DFT results

r²SCAN gives orthorhombic La$_2$W$_2$N$_5$H in #38 a bulk modulus of 206 GPa.
MACE-MPA-0 (machine-learned potential) gives hexagonal MoIr$_2$ in #191 a formation energy of -0.08 eV/atom.
GGA-PBEsol predicts that rhombohedral Sc$_2$SrSnO$_6$ in #146 has an elastic constant C33 of 205.9 GPa, an elastic constant C44 of 61.77 GPa, a Poisson's ratio (Hill average) of 0.306, a longitudinal speed of sound in a polycrystal of 6.798 km/s, a transverse speed of sound in a polycrystal of 3.592 km/s and an elastic Debye temperature of 511.5 K.
optB86b-vdW predicts that tetragonal TiFeNi$_2$ in #139 has a formation energy of -0.33 eV/atom.